Calculated properties

Calculations on ZrTiPt2Ni2Cd2 [P-4m2, No. 115] (2 + 2 superlattice) with PBEsol yield a calculated band gap of 0.00 eV.